Calculated properties

r²SCAN+rVV10 with HSE06 band edges predicts that Cl_S in monoclinic Ge2P2S6 in Pc, monoclinic (Wyck. 2a, frac. coords. 0.48 0.45 0.28, most defect-favoring growth limit) has a ΔHf (EF = E_VBM + Eg/2) of 0.89 eV. HSE06 gives black orthorhombic CsPbI3 (remark: without LO-TO splitting) an ω_max(Γ) of 115 1/cm. r²SCAN+rVV10 with HSE06 band edges gives interstitial H in BiCuO2 in P21/m an emission linewidth at room temperature for hole capture by the -1 charge state of 0.45 eV. r2SCAN gives hexagonal Nb4B2GeSe in P-6m2, hexagonal a density ρ of 7.533 g/cc, a mean NN distance of 2.382 Å, a cell length a of 3.362 Å, a lattice parameter c of 12.27 Å and an average nearest-neighbor distance at the 12-coordinate Ge site of 3.039 Å. r²SCAN with spin–orbit coupling predicts that p-type carriers in orthorhombic Sr3CaS4 in Cmmm, orthorhombic has a highest power factor normalised by the relaxation time at room temperature of 11 ×10¹⁰ W/(m K² s), a highest power factor normalised by the relaxation time at 600 K of 34 ×10¹⁰ W/(m K² s) and a highest power factor normalised by the relaxation time at 900 K of 56 ×10¹⁰ W/(m K² s). rVV10 gives triclinic C2BrNO in P-1, triclinic (3 GPa) a lowest zone-centre optic mode frequency (negative when imaginary) of 52.00 1/cm. PBEsol predicts that cubic CdO in Fm-3m, cubic (ε_[001] = -2.4%, uniaxial) has a lowest zone-centre optic mode frequency (negative when imaginary) of 225.8 1/cm. r²SCAN shifted to the HSE06 gap gives orthorhombic Na3AgO2 in Ibam, orthorhombic a calculated energy difference ΔE (absorption onset minus band gap) of 0.93 eV, a direct-transition absorption onset at α = 10 × 10⁴ cm⁻¹ of 4.03 eV, a direct absorption coefficient at 589 nm of 0.00 per μm and a maximum theoretical PV efficiency for a 0.5-micrometer-thick absorber (direct absorption only) of 4.4 %. r²SCAN+rVV10 gives Fm-3m CdO(100) on P42/mnm TiO2(100) a work of interfacial separation of 0.763 J m⁻², a smallest cross-interface atomic separation of 1.74 Å and an interface dipole potential step ΔV of -1.74 eV. r2SCAN predicts that monoclinic MnAl2VS5 in Pm, monoclinic has a density ρ of 2.99 g/cc, an E_hull (compound itself excluded from the hull) of 33 meV/atom and a cohesive energy Ec of 4.54 eV/atom. r²SCAN+rVV10 shifted to the HSE06 gap predicts that monoclinic LiHAt in C2/m, monoclinic has a n at 589 nm along the indicatrix axis 26° from the crystallographic c axis of 1.86, a refractive index along the b axis at 589 nm of 1.88 and a RI at 589 nm (vibration direction 27° from a) of 1.91. r2SCAN gives Sc2C in P-3m1 (at 300 K) (remark: metallic, and in good metals electrons carry most of the heat; the lattice part leaves out scattering by electrons, so may be too high) a lattice thermal conductivity (kL) of 28 W/(m·K), a kL (no isotope scattering) of 28 W/(m·K), a lattice thermal conductivity κL for 100 nm grains of 16 W/(m·K), a phonon thermal diffusivity Dph of 15 mm²/s, an isochoric heat capacity Cv of 1.90 MJ/(m³ K) and a heat-capacity-weighted anharmonic phonon linewidth as a percentage of frequency of 1.0. r2SCAN gives LiPd2Au5 in I4/mmm a partial DOS of Pd 4d states at EF per eV and Pd atom of 0.33 and a partial DOS of Au 5d states at EF per eV and Au atom of 0.086. r2SCAN predicts that rhombohedral K3Tl3PbO8 in R-3m, rhombohedral has a potassium 3p occupation number per atom of 5.9, an occupied K 3p band center relative to the valence band maximum of -12.03 eV, a thallium 6s occupation number per atom of 0.8, an occupied Tl 6s band center relative to the valence band maximum of -4.73 eV, a thallium 6p occupation number per atom of 0.7 and an occupied Tl 6p band center relative to the valence band maximum of -2.30 eV. r2SCAN gives monoclinic Ag2CdGeSeS3 in Cm, monoclinic a volume per atom of 23.8 Å3/atom. r2SCAN gives β-HfB2O5 a density ρ of 6.87 g/cc, an E_hull (compound itself excluded from the hull) of -15 meV/atom and a cohesive energy Ec of 7.14 eV/atom. HSE06 with spin–orbit coupling predicts that monoclinic AsSeS in C2/m, monoclinic has a number density of carriers of each sign without doping at 600 K of 1e+17 cm⁻³ and a number density of carriers of each sign without doping at 900 K of 2e+18 cm⁻³. r2SCAN predicts that the (010) brannerite-type CuV2O6 surface in C2/m, monoclinic (top layer a half-occupied layer of CuV2O6, then CuV2O6) has an energy of occupied surface states above the valence band maximum of 0.29 eV, an onset of empty surface states below the bulk CB edge of 0.23 eV and an isotropic part of the surface stress tensor (positive for tension) of 1.4 N/m. HSE06 gives monoclinic Cu2HgSiSeS3 in Cm, monoclinic a calculated Eg of 1.39 eV. r2SCAN gives monoclinic TlV5S8 in Cm, monoclinic a net spin moment of 0.14 μ_B/atom. r2SCAN gives cubic FrKScAgCl6 in F-43m, cubic a directionally averaged hole effective mass (harmonic mean) of 0.947 m0. r2SCAN predicts that monoclinic NiAl in C2/m, monoclinic has an ε2 at 0.5 eV excluding the intraband (Drude) term of 63, an ε2 at 0.75 eV excluding the intraband (Drude) term of 44, an ε2 at 1 eV excluding the intraband (Drude) term of 31, an ε2 at 1.25 eV excluding the intraband (Drude) term of 21, an ε2 at 1.5 eV excluding the intraband (Drude) term of 18 and an ε2 at 2 eV excluding the intraband (Drude) term of 13. r²SCAN with HSE06's shift predicts that Ge0.46Se0.36As0.18 glass (remark: a learned potential made the glass; this method failed a lab check: Tauc gap, between like materials) has a calculated Tauc gap of 0.616 eV. r2SCAN predicts that Ca3Pd2In9 in Immm has an ε2 at 3 eV excluding the intraband (Drude) term of 13 and an ε2 at 5 eV excluding the intraband (Drude) term of 5.6. HSE06+BSE gives tetragonal NaGaSnO4 in I-4, tetragonal a binding energy of the lowest zero-momentum exciton of 0.727 eV, an excitation energy of the lowest-lying bright excitonic state of 3.325 eV and a refractive index at 589 nm including excitonic effects of 1.899. r2SCAN gives monoclinic ZnGaAl in C2/m, monoclinic a partial DOS of Zn 3d states at EF per eV and Zn atom of 0.013, a partial DOS of Ga 4s states at EF per eV and Ga atom of 0.098, a partial DOS of Ga 4p states at EF per eV and Ga atom of 0.36 and a partial DOS of Al 3p states at EF per eV and Al atom of 0.20. HSE06 predicts that tetragonal Mg4Ti3O10 in I41/a, tetragonal has a volume per atom of 11.0 Å3/atom. r2SCAN predicts that orthorhombic TiNbP in Pnma, orthorhombic has an ε2 at 3 eV excluding the intraband (Drude) term of 17 and an ε2 at 5 eV excluding the intraband (Drude) term of 9.4. B3LYP predicts that trigonal AgAu18Al17S36 in P-3m1, trigonal has a calculated band gap including spin-orbit coupling of 1.25 eV, a density ρ of 5.91 g/cc and an E_hull (compound itself excluded from the hull) of 62 meV/atom. r2SCAN gives orthorhombic Y4NiPt3 in Pmm2, orthorhombic a ħω_p (intraband, unscreened) of 4.44 eV, a minimum unscreened ħω_p over polarizations of 3.09 eV, an energy of the lowest plasmon mode of 12.07 eV, a −ε1/ε2 at 633 nm of 0.09, a solar-weighted absorptance of an optically thick sample of 43 % and a daylight transmittance of a 10 nm film of 31 %. mTASK gives monoclinic Ba2TlNbO6 in C2/m, monoclinic an effective mass of electrons of 0.29 m0. r2SCAN predicts that monoclinic Ba8Mg2In in C2/m, monoclinic has a net spin moment of 0.25 μ_B/atom.